Simulation summary

We ran r²SCAN+rVV10 on Al4InN5 (No. 4) and found that its ΔEf is -1.35 eV atom⁻¹.
We ran r²SCAN+rVV10 with HSE06 band edges on the Bi2O3 (010) (P21/c)/YTaO4 (001) (P2/c) heterojunction and found that its valence band discontinuity ΔEv (positive if higher in Bi2O3) is 1.35 eV.
When PuYTe2 (No. 166) is calculated with r²SCAN+rVV10, the Pu-projected spin moment magnitude from a calculation with spin-orbit coupling is 5.16 μB and the net μ_spin (SOC) is 5.65 μB per formula unit.
When electrons in the conduction band of ZnMg2O3 (No. 36) is calculated with r²SCAN with spin–orbit coupling, the S (600 K, doping 1e+18 cm⁻³) is -444 μV K⁻¹, the S (600 K, doping 1e+19 cm⁻³) is -251 μV K⁻¹ and the S (600 K, doping 1e+20 cm⁻³) is -92 μV K⁻¹.